Calculated properties

Sc₃CoAg₂ (space group No. 65); r2SCAN+rVV10; cell volume 431.9 Å³; number of formula units Z 4
Hf₄NbC₂N₃ (space group No. 8); PET-MAD-S 1.6 (machine-learned potential); conventional cell volume (20 atoms) 236.2 Å³